DFT results

HSE06 hybrid DFT run on tetragonal SrCuAgTe2 [I-4m2] finished: volume of the unit cell (10 atoms) = 264.6 Å³
r2SCAN meta-GGA run on V2CAs MAX phase finished: volume of the unit cell (8 atoms) = 94.24 Å³, volume per atom = 11.78 Å³
r2SCAN meta-GGA run on tetragonal Ti4CuZn [P4/mmm] finished: volume of the unit cell (Z = 1) = 93.82 Å³
DFT (PBEsol) run on LiPdH3 [Pm-3m] finished: volume of the unit cell (Z = 1) = 41.65 Å³
r2SCAN meta-GGA run on orthorhombic Cd3Se2S [Cmc21] finished: volume of the unit cell = 665.3 Å³, number of formula units Z = 4
PET-MAD-S 1.6 (machine-learned potential) run on tetragonal Ti8In [I4/mmm] finished: volume of the unit cell = 319.5 Å³, number of atoms in the cell = 18
r2SCAN meta-GGA run on monoclinic B2Al3AsSb4 [Cm] finished: volume of the unit cell (20 atoms) = 470.9 Å³
DFT (PBEsol) run on rhombohedral GeSiC2 [R3m] finished: volume of the unit cell (hexagonal axes) = 138.7 Å³, number of formula units Z = 3, volume per atom = 11.55 Å³